Calculated properties

## monoclinic hafnium(IV) oxide (P2₁/c), pair made of titanium on the hafnium site and silicon on the hafnium site
HSE06 results
remark: Si_Hf–Ti_Hf(-4) may not be converged
total spin moment for q = -4: 2 Bohr magnetons

## BN (F-43m), Be on B's site next to interstitial H
HSE06 results
total spin moment for q = 0: 0 Bohr magnetons
total spin moment for q = -2: 0 Bohr magnetons

## 4H-SiC (P63mc), S on C's site next to interstitial O
HSE06 results
remark: S_C–O_i(+2) is lower with its parts further apart
total spin moment for q = +2: 0 Bohr magnetons

## diamond-cubic germanium, pair made of fluorine at an interstitial site and fluorine at an interstitial site
HSE06 results
total spin moment for q = 0: 0 Bohr magnetons
total spin moment for q = -2: 0 Bohr magnetons